Calculated properties

According to Boltzmann equation in r²SCAN+U, Li1 Ni1 O4 V1 (P4₁22, no. 91) (temperature: 300) (remark: without scattering by spins) has a r2SCAN+U direction-averaged lattice thermal conductivity κ_L at 300 K of 6.37 W/m·K, a minimum over directions of the lattice thermal conductivity κ_l at 300 K from Boltzmann transport using r2SCAN with a Hubbard U correction of 6.31 W/m·K and a ratio of maximum to minimum directional lattice thermal conductivity at 300 K from the Boltzmann transport equation with r2SCAN+U of 1.03. At the Boltzmann equation in r²SCAN+U level, delafossite CuCoO₂ (R3̄m, no. 166) (temperature: 300) shows a r2SCAN+U direction-averaged lattice thermal conductivity κ_L at 300 K of 118.0 W/m·K, a minimum over directions of the lattice thermal conductivity κ_l at 300 K from Boltzmann transport using r2SCAN with a Hubbard U correction of 114.50 W/m·K, a ratio of maximum to minimum directional lattice thermal conductivity at 300 K from the Boltzmann transport equation with r2SCAN+U of 1.05, a mean relative phonon linewidth at 300 K (BTE, r2SCAN+U) of 1.93 % and a κ_C/(κ_P + κ_C) at T = 300 K (r2SCAN+U phonon BTE) of 0.07 %.